Simulation summary

Ti(CO3)2 (Pa-3, cubic), temperature: 300, grain: 20 by Boltzmann equation in r²SCAN → mean κ_lat at T = 300 K obtained by solving the phonon Boltzmann equation with r2SCAN force constants 1.27 W/(m K), κ_lat along the lowest-conductivity axis (T = 300 K, BTE, r²SCAN) 1.27 W/(m K), lattice thermal conductivity anisotropy ratio κ_max/κ_min at 300 K (BTE, r2SCAN) 1.00, mean relative phonon linewidth at 300 K (BTE, r2SCAN) 6.29 %, fraction of the phonon thermal conductivity carried by interband tunneling at 300 K (r2SCAN BTE) 49.37 %, isotropically averaged lattice contribution to the thermal conductivity for a crystallite size of 20 nm at 300 K (DFT, r2SCAN) 1.17 W/(m K)